Computed values

According to r2SCAN, Ba₂CuAg (Amm2) has a reflectivity (450 nm) of 39 %, a reflectivity (550 nm) of 53 %, a reflectivity (633 nm) of 59 % and a reflectivity (650 nm) of 60 %.
According to HSE06, a vacancy on the oxygen sublattice (VO) in RbLaW₂O₈ (C2/m) (4i Wyckoff site with reduced coordinates (0.49, 0, 0.65)) has a (2−/−) thermodynamic transition level above the valence band edge of 4.68 eV and a (2−/−) thermodynamic transition level below the conduction band edge of 0.52 eV.